First-principles data

According to r2SCAN+rVV10, monoclinic C₅H₈BF₃N₂ (space group P2₁/m) has a zz component of the B electric-field-gradient tensor in its principal axis system of -0.78 ×10²¹ V/m², a (Vxx − Vyy)/Vzz at the B site of 0.03, a B quadrupolar coupling constant CQ (absolute value) of 0.769 MHz and a highest B NQR frequency of 0.384 MHz. At the DFT-r2SCAN level, cubic ScAg₇ (space group Fm-3m) shows a zz component of the Sc electric-field-gradient tensor in its principal axis system of 0.00 ×10²¹ V/m². According to DFT-r2SCAN, monoclinic Sr₂Pt₂In₃Sn (space group Cm) has a zz component of the Sn electric-field-gradient tensor in its principal axis system of 12.5 ×10²¹ V/m² and a (Vxx − Vyy)/Vzz at the Sn site of 0.27. At the DFT-r2SCAN level, monoclinic Y₄Ta₂In₃C₃ (space group C2/c) shows a zz component of the Ta electric-field-gradient tensor in its principal axis system of 19.1 ×10²¹ V/m², a (Vxx − Vyy)/Vzz at the Ta site of 0.22, a Ta quadrupolar coupling constant CQ (absolute value) of 1467 MHz and a highest Ta NQR frequency of 313 MHz. According to DFT-r2SCAN, La6InGa5 (space group Immm) has a zz component of the In electric-field-gradient tensor in its principal axis system of 1.34 ×10²¹ V/m², a (Vxx − Vyy)/Vzz at the In site of 0.83, an In quadrupolar coupling constant CQ (absolute value) of 25.0 MHz and a highest In NQR frequency of 3.92 MHz. At the DFT-r2SCAN level, orthorhombic Fe₂RhPd₂Pt (space group Pmc2₁) shows a zz component of the Rh electric-field-gradient tensor in its principal axis system of -2.06 ×10²¹ V/m² and a (Vxx − Vyy)/Vzz at the Rh site of 0.39. At the DFT-r2SCAN level, Ti2VAu (space group Ama2) shows a zz component of the V electric-field-gradient tensor in its principal axis system of 3.96 ×10²¹ V/m², a (Vxx − Vyy)/Vzz at the V site of 0.08, a V quadrupolar coupling constant CQ (absolute value) of 4.98 MHz and a highest V NQR frequency of 1.07 MHz. At the DFT-r2SCAN level, tetragonal Zr₂AuGa (space group P4/mmm) shows a zz component of the Zr electric-field-gradient tensor in its principal axis system of -3.81 ×10²¹ V/m², a (Vxx − Vyy)/Vzz at the Zr site of 0.02, a Zr quadrupolar coupling constant CQ (absolute value) of 16.2 MHz, a highest Zr NQR frequency of 4.87 MHz, a zz component of the Ga electric-field-gradient tensor in its principal axis system of -8.15 ×10²¹ V/m² and a (Vxx − Vyy)/Vzz at the Ga site of 0.00. At the r2SCAN+rVV10 level, monoclinic C₅H₈AgBrN₂ (space group C2/c) shows a zz component of the Ag electric-field-gradient tensor in its principal axis system of -8.33 ×10²¹ V/m², a (Vxx − Vyy)/Vzz at the Ag site of 0.29, a zz component of the Br electric-field-gradient tensor in its principal axis system of -16.3 ×10²¹ V/m², a (Vxx − Vyy)/Vzz at the Br site of 0.96, a Br quadrupolar coupling constant CQ (absolute value) of 121 MHz and a highest Br NQR frequency of 69.3 MHz. According to DFT-r2SCAN, monoclinic Ba₂Ca₃Pt₂ (space group C2/m) has a zz component of the Ba electric-field-gradient tensor in its principal axis system of -6.43 ×10²¹ V/m², a (Vxx − Vyy)/Vzz at the Ba site of 0.53, a Ba quadrupolar coupling constant CQ (absolute value) of 36.7 MHz and a highest Ba NQR frequency of 19.2 MHz. At the r2SCAN+U+rVV10 level, triclinic WSe₆ICl₆ (space group P-1) shows a zz component of the W electric-field-gradient tensor in its principal axis system of 28.9 ×10²¹ V/m², a (Vxx − Vyy)/Vzz at the W site of 0.18, a zz component of the I electric-field-gradient tensor in its principal axis system of 141 ×10²¹ V/m², a (Vxx − Vyy)/Vzz at the I site of 0.01, an I quadrupolar coupling constant CQ (absolute value) of 2344 MHz and a highest I NQR frequency of 703 MHz. According to r2SCAN+rVV10, trigonal Ba₂SeCl₂ (space group P-3m1) has a zz component of the Ba electric-field-gradient tensor in its principal axis system of 3.39 ×10²¹ V/m², a (Vxx − Vyy)/Vzz at the Ba site of 0.00, a Ba quadrupolar coupling constant CQ (absolute value) of 19.3 MHz, a highest Ba NQR frequency of 9.67 MHz, a zz component of the Se electric-field-gradient tensor in its principal axis system of -2.41 ×10²¹ V/m² and a (Vxx − Vyy)/Vzz at the Se site of 0.00.